Simulation summary

In4NP2As (No. 25) by PET-OMAD-S (machine-learned potential) => elastic Debye temperature 277.3 K
Ca-Ag compound CaAg2 (No. 191) by PBEsol => elastic Debye temperature 203.6 K
SnSi9 (Imm2) by PBEsol => elastic Debye temperature 518.4 K
Mg-Co-Ag compound Mg2CoAg (No. 123) by PBEsol => elastic Debye temperature 338.8 K